According to OFR2, HfBi2 [P4/nmm] has a V/N of 26.3 A^3/atom.

According to r2SCAN+U+rVV10, the (001) surface of CoMoTeO6 [P21212] (ending in 2 O over Mo, from the bulk band edges) has a surface electron affinity χ of 4.86 eV.

At the PBEsol+SOC level, C1 Cs1 F1 O3 Pb1 [P-6m2] (+1.5% biaxial (0001) strain at constant perpendicular cell length) shows a calculated minimum direct energy gap of 2.795 eV.

According to r2SCAN+rVV10, Ag2 O3 Te1 [C2/m] has a CBM effective mass of 1.00 m_0.